Simulation summary

When K3Ag(SO4)2 (P-3m1) is calculated with r²SCAN with spin–orbit coupling, the spin splitting of the valence band is 0.00 meV, the spin-splitting parameter α of the valence band is 0.00 eV Å, the spin-orbit-induced spin splitting in the conduction band is 0.00 meV and the SOC-induced spin-splitting parameter α (conduction band) is 0.00 eV Å. We ran r²SCAN with spin–orbit coupling on monoclinic Tl2Cu2HfS4 (C2/m) and found that its spin splitting of the valence band is 0.00 meV, its spin-splitting parameter α of the valence band is 0.00 eV Å, its spin-orbit-induced spin splitting in the conduction band is 0.00 meV and its SOC-induced spin-splitting parameter α (conduction band) is 0.00 eV Å. When monoclinic Li3Mg2SbS6 (C2/m) is calculated with r²SCAN with spin–orbit coupling, the spin splitting of the valence band is 0.00 meV, the spin-splitting parameter α of the valence band is 0.00 eV Å, the spin-orbit-induced spin splitting in the conduction band is 0.00 meV and the SOC-induced spin-splitting parameter α (conduction band) is 0.00 eV Å. When rhombohedral Rb2Cd(SeO3)2 (R-3m) is calculated with r²SCAN with spin–orbit coupling, the spin splitting of the valence band is 0.00 meV, the spin-splitting parameter α of the valence band is 0.00 eV Å, the spin-orbit-induced spin splitting in the conduction band is 0.00 meV and the SOC-induced spin-splitting parameter α (conduction band) is 0.00 eV Å. When monoclinic C10H22MgO2 (C2/c) is calculated with r²SCAN with spin–orbit coupling, the spin splitting of the valence band is 0.00 meV, the spin-splitting parameter α of the valence band is 0.00 eV Å, the spin-orbit-induced spin splitting in the conduction band is 0.00 meV and the SOC-induced spin-splitting parameter α (conduction band) is 0.00 eV Å. We ran r²SCAN with spin–orbit coupling on rhombohedral Ca3V2O8 (R-3m) and found that its spin splitting of the valence band is 0.00 meV, its spin-splitting parameter α of the valence band is 0.00 eV Å, its spin-orbit-induced spin splitting in the conduction band is 0.00 meV and its SOC-induced spin-splitting parameter α (conduction band) is 0.00 eV Å. When AgAuF4 (Immm) is calculated with r²SCAN with spin–orbit coupling, the spin splitting of the valence band is 0.00 meV, the spin-splitting parameter α of the valence band is 0.00 eV Å, the spin-orbit-induced spin splitting in the conduction band is 0.00 meV and the SOC-induced spin-splitting parameter α (conduction band) is 0.00 eV Å. When orthorhombic BaPb4S5 (Immm) is calculated with r²SCAN with spin–orbit coupling, the spin splitting of the valence band is 0.00 meV, the spin-splitting parameter α of the valence band is 0.00 eV Å, the spin-orbit-induced spin splitting in the conduction band is 0.00 meV and the SOC-induced spin-splitting parameter α (conduction band) is 0.00 eV Å. We ran r²SCAN with spin–orbit coupling on CsAg2InBr6 (R3) and found that its spin splitting of the valence band is 54 meV and its spin-orbit-induced spin splitting in the conduction band is 0.00 meV. When SrSn2Te3 (Immm) is calculated with r²SCAN with spin–orbit coupling, the spin splitting of the valence band is 0.00 meV, the spin-splitting parameter α of the valence band is 0.00 eV Å, the spin-orbit-induced spin splitting in the conduction band is 0.00 meV and the SOC-induced spin-splitting parameter α (conduction band) is 0.00 eV Å. We ran r²SCAN with spin–orbit coupling on trigonal LiTlPtF6 (P-31c) and found that its spin splitting of the valence band is 0.00 meV, its spin-splitting parameter α of the valence band is 0.00 eV Å, its spin-orbit-induced spin splitting in the conduction band is 0.00 meV and its SOC-induced spin-splitting parameter α (conduction band) is 0.00 eV Å. We ran r²SCAN with spin–orbit coupling on BaHgGeSe4 (Ama2) and found that its spin splitting of the valence band is 0.00 meV, its spin-splitting parameter α of the valence band is 0.09 eV Å, its spin-orbit-induced spin splitting in the conduction band is 0.00 meV and its SOC-induced spin-splitting parameter α (conduction band) is 0.14 eV Å. We ran r²SCAN with spin–orbit coupling on Mg2ScTaN4 (P2/m) and found that its spin splitting of the valence band is 0.00 meV, its spin-splitting parameter α of the valence band is 0.00 eV Å, its spin-orbit-induced spin splitting in the conduction band is 0.00 meV and its SOC-induced spin-splitting parameter α (conduction band) is 0.00 eV Å. When monoclinic CuAlTeS (Cc) is calculated with r²SCAN with spin–orbit coupling, the spin splitting of the valence band is 4 meV, the spin-splitting parameter α of the valence band is 0.22 eV Å, the spin-orbit-induced spin splitting in the conduction band is 3 meV and the SOC-induced spin-splitting parameter α (conduction band) is 0.27 eV Å. We ran r²SCAN with spin–orbit coupling on C10H14Cl4N4Zn (C2/c) and found that its spin splitting of the valence band is 0.00 meV, its spin-splitting parameter α of the valence band is 0.00 eV Å, its spin-orbit-induced spin splitting in the conduction band is 0.00 meV and its SOC-induced spin-splitting parameter α (conduction band) is 0.00 eV Å. When KSn2Se4 (Cm) is calculated with r²SCAN with spin–orbit coupling, the spin splitting of the valence band is 14 meV, the spin-orbit-induced spin splitting in the conduction band is 0.00 meV and the SOC-induced spin-splitting parameter α (conduction band) is 0.08 eV Å. We ran r²SCAN with spin–orbit coupling on Y2CBr2 (R-3m) and found that its spin splitting of the valence band is 0.00 meV, its spin-splitting parameter α of the valence band is 0.00 eV Å, its spin-orbit-induced spin splitting in the conduction band is 0.00 meV and its SOC-induced spin-splitting parameter α (conduction band) is 0.00 eV Å. When triclinic C16H24B2P2 (P-1) is calculated with r²SCAN with spin–orbit coupling, the spin splitting of the valence band is 0.00 meV, the spin-splitting parameter α of the valence band is 0.00 eV Å, the spin-orbit-induced spin splitting in the conduction band is 0.00 meV and the SOC-induced spin-splitting parameter α (conduction band) is 0.00 eV Å. When orthorhombic K2S3O6 (Pnma) is calculated with r²SCAN with spin–orbit coupling, the spin splitting of the valence band is 0.00 meV, the spin-splitting parameter α of the valence band is 0.00 eV Å, the spin-orbit-induced spin splitting in the conduction band is 0.00 meV and the SOC-induced spin-splitting parameter α (conduction band) is 0.00 eV Å. We ran r²SCAN with spin–orbit coupling on trigonal K3Hg2CdF9 (P-3m1) and found that its spin splitting of the valence band is 0.00 meV, its spin-splitting parameter α of the valence band is 0.00 eV Å, its spin-orbit-induced spin splitting in the conduction band is 0.00 meV and its SOC-induced spin-splitting parameter α (conduction band) is 0.00 eV Å. When trigonal Pa(SO4)2Br (P-3m1) is calculated with r²SCAN with spin–orbit coupling, the spin splitting of the valence band is 0.00 meV, the spin-splitting parameter α of the valence band is 0.00 eV Å, the spin-orbit-induced spin splitting in the conduction band is 0.00 meV and the SOC-induced spin-splitting parameter α (conduction band) is 0.00 eV Å. We ran r²SCAN with spin–orbit coupling on ScTaIr2Sb2 (Pmn21) and found that its spin splitting of the valence band is 0.00 meV, its spin-splitting parameter α of the valence band is 0.08 eV Å, its spin-orbit-induced spin splitting in the conduction band is 150 meV and its SOC-induced spin-splitting parameter α (conduction band) is 1.1 eV Å. We ran r²SCAN with spin–orbit coupling on CoVO4 (Cmcm) and found that its spin splitting of the valence band is 0.00 meV, its spin-splitting parameter α of the valence band is 0.00 eV Å, its spin-orbit-induced spin splitting in the conduction band is 0.00 meV and its SOC-induced spin-splitting parameter α (conduction band) is 0.00 eV Å. When C12H10Cl2N2 (P21/c) is calculated with r²SCAN with spin–orbit coupling, the spin splitting of the valence band is 0.00 meV, the spin-splitting parameter α of the valence band is 0.00 eV Å, the spin-orbit-induced spin splitting in the conduction band is 0.00 meV and the SOC-induced spin-splitting parameter α (conduction band) is 0.00 eV Å. When Hg5O4Br2 (Ibam) is calculated with r²SCAN with spin–orbit coupling, the spin splitting of the valence band is 0.00 meV, the spin-splitting parameter α of the valence band is 0.00 eV Å, the spin-orbit-induced spin splitting in the conduction band is 0.00 meV and the SOC-induced spin-splitting parameter α (conduction band) is 0.00 eV Å. When tetragonal Ra3Ti2O7 (I4/mmm) is calculated with r²SCAN with spin–orbit coupling, the spin splitting of the valence band is 0.00 meV, the spin-splitting parameter α of the valence band is 0.00 eV Å, the spin-orbit-induced spin splitting in the conduction band is 0.00 meV and the SOC-induced spin-splitting parameter α (conduction band) is 0.00 eV Å. When NH4Zn4(NH3)(PO4)3 (P-1) is calculated with r²SCAN with spin–orbit coupling, the spin splitting of the valence band is 0.00 meV, the spin-splitting parameter α of the valence band is 0.00 eV Å, the spin-orbit-induced spin splitting in the conduction band is 0.00 meV and the SOC-induced spin-splitting parameter α (conduction band) is 0.00 eV Å. We ran r²SCAN with spin–orbit coupling on orthorhombic Ba5Sb2O10 (Cmc21) and found that its spin splitting of the valence band is 4 meV and its spin-orbit-induced spin splitting in the conduction band is 0.00 meV. When monoclinic Cd2PdBr8 (C2/m) is calculated with r²SCAN with spin–orbit coupling, the spin splitting of the valence band is 0.00 meV, the spin-splitting parameter α of the valence band is 0.00 eV Å, the spin-orbit-induced spin splitting in the conduction band is 0.00 meV and the SOC-induced spin-splitting parameter α (conduction band) is 0.00 eV Å. When orthorhombic LaCuSnSe2S (Cmcm) is calculated with r²SCAN with spin–orbit coupling, the spin splitting of the valence band is 0.00 meV, the spin-splitting parameter α of the valence band is 0.00 eV Å, the spin-orbit-induced spin splitting in the conduction band is 0.00 meV and the SOC-induced spin-splitting parameter α (conduction band) is 0.00 eV Å. We ran r²SCAN with spin–orbit coupling on monoclinic LiSrInO3 (P21/m) and found that its spin splitting of the valence band is 0.00 meV, its spin-splitting parameter α of the valence band is 0.00 eV Å, its spin-orbit-induced spin splitting in the conduction band is 0.00 meV and its SOC-induced spin-splitting parameter α (conduction band) is 0.00 eV Å. When rhombohedral Sr2CaV2O8 (R-3m) is calculated with r²SCAN with spin–orbit coupling, the spin splitting of the valence band is 0.00 meV, the spin-splitting parameter α of the valence band is 0.00 eV Å, the spin-orbit-induced spin splitting in the conduction band is 0.00 meV and the SOC-induced spin-splitting parameter α (conduction band) is 0.00 eV Å.